r²SCAN gives TmCuB$_{5}$O$_{10}$ (space group #72) a one-dimensional rms displacement of Tm atoms at 298 K of 0.067 Å, a one-dimensional rms displacement of Cu atoms at 298 K of 0.077 Å, a one-dimensional rms displacement of B atoms at 298 K of 0.072 Å and a one-dimensional rms displacement of O atoms at 298 K of 0.086 Å.
GGA-PBEsol predicts that a neutral H interstitial in K3NaS2O8 (space group P-3m1) (28-atom cell) has a computed widest gap in the density of states around E$_{F}$ of 2.029 eV and a computed energy gap between occupied and unoccupied states of 0.408 eV.